First-principles data

Formula	Symmetry	Theory	Result
CrCoIr₂	Cmcm, orthorhombic	r2SCAN	energy above hull 49 meV/atom; cohesive energy 5.75 eV/atom; states at Fermi level 0.63 per eV per atom; unenhanced Sommerfeld coefficient 5.96 mJ/(mol K²); density 15.7 g/cm³; formation energy with spin-orbit coupling -0.140 eV/atom
ordered Sr₁.₇₅Ca₀.₂₅MnFeO₆	R3m, rhombohedral	r2SCAN+U	energy above hull 27 meV/atom; states at Fermi level 0.19 per eV per atom; unenhanced Sommerfeld coefficient 4.6 mJ/(mol K²); density 5.49 g/cm³
Y6Ge2C	P21/c	r2SCAN	energy above hull 12 meV/atom; cohesive energy 5.13 eV/atom; states at Fermi level 0.59 per eV per atom; unenhanced Sommerfeld coefficient 12.51 mJ/(mol K²); density 5.03 g/cm³
CePd₂Si	Pnma, orthorhombic	r2SCAN	energy above hull 0.0 meV/atom; cohesive energy 5.12 eV/atom; states at Fermi level 0.63 per eV per atom; unenhanced Sommerfeld coefficient 5.92 mJ/(mol K²); density 8.45 g/cm³
SrCa₁₄Mg	P4/mmm, tetragonal	r2SCAN	energy above hull 32 meV/atom; cohesive energy 2.02 eV/atom; states at Fermi level 1.11 per eV per atom; unenhanced Sommerfeld coefficient 41.9 mJ/(mol K²); density 1.65 g/cm³
Tb₂Al₃Si₂	C2/m, monoclinic	r2SCAN	energy above hull 4 meV/atom; states at Fermi level 0.28 per eV per atom; unenhanced Sommerfeld coefficient 4.55 mJ/(mol K²); density 5.66 g/cm³
FeZnGe₄	I4/mcm, tetragonal	r2SCAN	energy above hull 191 meV/atom; cohesive energy 3.43 eV/atom; states at Fermi level 0.19 per eV per atom; unenhanced Sommerfeld coefficient 2.70 mJ/(mol K²); density 7.36 g/cm³
SrRh3Ge2	P6/mmm	r2SCAN	energy above hull 0.0 meV/atom; cohesive energy 5.07 eV/atom; states at Fermi level 0.32 per eV per atom; unenhanced Sommerfeld coefficient 4.56 mJ/(mol K²); density 8.52 g/cm³
Cu₅Au₂Zn₂	C2, monoclinic	r2SCAN	energy above hull 34 meV/atom; cohesive energy 3.33 eV/atom; states at Fermi level 0.26 per eV per atom; unenhanced Sommerfeld coefficient 5.49 mJ/(mol K²); density 11.65 g/cm³; formation energy with spin-orbit coupling -0.086 eV/atom
MgNbTeO₆	P3̄1c, trigonal	r2SCAN	energy above hull 213 meV/atom; cohesive energy 5.10 eV/atom; states at Fermi level 0.09 per eV per atom; unenhanced Sommerfeld coefficient 1.80 mJ/(mol K²); density 5.26 g/cm³; formation energy with spin-orbit coupling -2.043 eV/atom
HfRh₆Sn	P4/mmm, tetragonal	r2SCAN	energy above hull 1 meV/atom; cohesive energy 5.82 eV/atom; states at Fermi level 0.68 per eV per atom; unenhanced Sommerfeld coefficient 12.80 mJ/(mol K²); density 12.59 g/cm³; formation energy with spin-orbit coupling -0.531 eV/atom
MnRhGe	P63/mmc	r2SCAN	energy above hull 69 meV/atom; cohesive energy 4.65 eV/atom; states at Fermi level 0.42 per eV per atom; unenhanced Sommerfeld coefficient 2.94 mJ/(mol K²); density 8.86 g/cm³
Zr₂Fe₂Al	Cmmm, orthorhombic	r2SCAN	energy above hull 169 meV/atom; cohesive energy 5.03 eV/atom; states at Fermi level 0.55 per eV per atom; unenhanced Sommerfeld coefficient 6.45 mJ/(mol K²); density 6.23 g/cm³
MgMn6Si6	P6/mmm	r2SCAN	energy above hull 75 meV/atom; cohesive energy 4.03 eV/atom; states at Fermi level 0.44 per eV per atom; unenhanced Sommerfeld coefficient 13.4 mJ/(mol K²); density 5.11 g/cm³
TiVMoRh	P4mm, tetragonal	r2SCAN	energy above hull 66 meV/atom; cohesive energy 5.53 eV/atom; states at Fermi level 0.39 per eV per atom; unenhanced Sommerfeld coefficient 3.68 mJ/(mol K²); density 8.50 g/cm³
Mn₄CrSe₈	R3̄m, rhombohedral	r2SCAN	energy above hull 34 meV/atom; cohesive energy 3.56 eV/atom; states at Fermi level 0.30 per eV per atom; unenhanced Sommerfeld coefficient 9.1 mJ/(mol K²); density 5.38 g/cm³